| Compound | Space group | System | Theory | Mean width of the phonons, as a share of their frequency, at 300 K by the Boltzmann equation in r2SCAN, with one element's mass changed [%] | Share of the lattice thermal conductivity that is tunnelling between modes at 300 K by the Boltzmann equation in r2SCAN, with one element's mass changed [%] | Share of the heat-carrying phonons' scattering that is by four-phonon collisions at 300 K by the Boltzmann equation in r2SCAN, with one element's mass changed [%] | Free path beyond which half of the heat is carried at 300 K by the Boltzmann equation in r2SCAN, with one element's mass changed [nm] |
|---|---|---|---|---|---|---|---|
| Be₂PbSiAs₄ | I4̄ | temperature: 300, mass of: Pb, mass: 118.7 | Boltzmann equation in r²SCAN, with Pb's mass set to 118.7 | 0.43 | 0.23 | 6.9 | 289.5 |